compound & space group & functional & remark & result \\
\hline
C6H18N8O6S2 & P-1 & HSE & - & calculated least direct gap 4.25 eV; calculated band gap with spin-orbit coupling 4.24 eV \\
KTlCdF4 & I4mm & HSE & - & calculated least direct gap 5.15 eV; calculated band gap with spin-orbit coupling 4.94 eV; calculated least direct gap with spin-orbit coupling 4.94 eV \\
SrHoNiH5 & P21/m & r²SCAN & 4f levels left out & calculated least direct gap 0.87 eV \\
C7H20ClO2PSi2 & P-1 & HSE & - & calculated least direct gap 7.13 eV; calculated band gap with spin-orbit coupling 7.13 eV \\